1. LaPtGe3 (I4mm): r2SCAN calculated band gap with spin-orbit coupling 0.00 eV
2. Sc4GaBiO (Cmcm): r2SCAN calculated band gap with spin-orbit coupling 0.00 eV
3. YPd2Pt3 (P6/mmm): r2SCAN calculated band gap with spin-orbit coupling 0.00 eV
4. La4W3N10 (I4/mmm): r2SCAN calculated band gap with spin-orbit coupling 0.00 eV